Calculations on Nb on Zr's site in Zr3SiO8 (I-42m) (site 4d at 0 0.5 0.25) with r2SCAN with HSE06 band edges yield a unpaired electrons (charge +1) of 0.00, a unpaired electrons (charge 0) of 1 and a unpaired electrons (charge -1) of 2. With r2SCAN+rVV10 with HSE06 band edges, we obtain for a phosphorus dopant on a silicon site in SiS₂ (P2₁/c, No. 14) a unpaired electrons (charge +1) of 0.00, a unpaired electrons (charge 0) of 1 and a unpaired electrons (charge -1) of 0.00. Calculations on antisite palladium on the lanthanum sublattice in La₂Pd₂O₅ (lanthanum palladium oxide) (P4₂/m, No. 84) with r2SCAN with HSE06 band edges (remark: further charges may be stable) yield a unpaired electrons (charge 0) of 1 and a unpaired electrons (charge -1) of 0.00. Calculations on a native zirconium interstitial in ZrO₂ (zirconium oxide) (Pca2₁, No. 29) with r2SCAN with HSE06 band edges (remark: further charges may be stable) yield a unpaired electrons (charge +4) of 0.00, a unpaired electrons (charge +3) of 1, a unpaired electrons (charge +1) of 1 and a unpaired electrons (charge 0) of 0.00. Calculations on N on O's site in delafossite CuRhO2 (R-3m) with r2SCAN with HSE06 band edges yield a unpaired electrons (charge 0) of 1 and a unpaired electrons (charge -1) of 0.00. Calculations on a lanthanum dopant on a barium site in Ba₃In₂P₄ (barium indium phosphide) (C2/c, No. 15) (site multiplicity 4, Wyckoff letter e, coordinates 0 0.1 0.25) with r2SCAN+rVV10 with HSE06 band edges yield a unpaired electrons (charge +1) of 0.00 and a unpaired electrons (charge 0) of 1. Calculations on a fluorine dopant on an oxygen site in double perovskite MoZnBa₂O₆ with r2SCAN with HSE06 band edges (remark: further charges may be stable) yield a unpaired electrons (charge +1) of 0.00 and a unpaired electrons (charge 0) of 1. With r2SCAN with HSE06 band edges, we obtain for V on Y's site in YVO4 (Cmcm) a unpaired electrons (charge +2) of 0.00, a unpaired electrons (charge +1) of 1, a unpaired electrons (charge 0) of 2 and a unpaired electrons (charge -1) of 3. Calculations on a vanadium dopant on a copper site in Ga₂Cu₂Te₃S (C2, No. 5) with r2SCAN+rVV10 with HSE06 band edges yield a unpaired electrons (charge +2) of 2, a unpaired electrons (charge +1) of 3, a unpaired electrons (charge 0) of 4 and a unpaired electrons (charge -2) of 4. With r2SCAN with HSE06 band edges, we obtain for an iron dopant on a vanadium site in β-VAgO₃ (Cm, No. 8) (site 2a: 0.42 0 0.64) (remark: further charges may be stable) a unpaired electrons (charge 0) of 3, a unpaired electrons (charge -1) of 4 and a unpaired electrons (charge -2) of 5. Calculations on Ni on Zn's site in HgZnS2 (P-4m2) with r2SCAN with HSE06 band edges (remark: further charges may be stable) yield a unpaired electrons (charge +1) of 3 and a unpaired electrons (charge 0) of 2. Calculations on the oxygen vacancy in P₂Te₂O₉ (Cc, No. 9) (site 4a: 0.07 0.09 0.17) with r2SCAN with HSE06 band edges yield a unpaired electrons (charge +2) of 0.00, a unpaired electrons (charge 0) of 0.00, a unpaired electrons (charge -1) of 1 and a unpaired electrons (charge -2) of 0.00. Calculations on a titanium dopant on a niobium site in Li₃NbO₄ (lithium niobium oxide) (P2/c, No. 13) with r2SCAN with HSE06 band edges (remark: further charges may be stable) yield a unpaired electrons (charge +1) of 0.00, a unpaired electrons (charge 0) of 1 and a unpaired electrons (charge -1) of 0.00. Calculations on Al on Ti's site in Ba3Ti2O7 (Fmm2) with r2SCAN with HSE06 band edges yield a unpaired electrons (charge +2) of 1, a unpaired electrons (charge +1) of 0.00, a unpaired electrons (charge 0) of 1 and a unpaired electrons (charge -1) of 0.00. With r2SCAN with HSE06 band edges, we obtain for a native oxygen interstitial in TiSiO₄ (F-43m, No. 216) a unpaired electrons (charge +1) of 1, a unpaired electrons (charge 0) of 0.00, a unpaired electrons (charge -1) of 1 and a unpaired electrons (charge -2) of 0.00. With r2SCAN+rVV10 with HSE06 band edges, we obtain for an arsenic dopant on a sulfur site in TiS₃ (titanium sulfide) (P2₁/m, No. 11) (site multiplicity 2, Wyckoff letter e, coordinates 0.03 0.25 0.82) (remark: further charges may be stable) a unpaired electrons (charge +3) of 0.00, a unpaired electrons (charge +1) of 0.00, a unpaired electrons (charge 0) of 1 and a unpaired electrons (charge -1) of 0.00.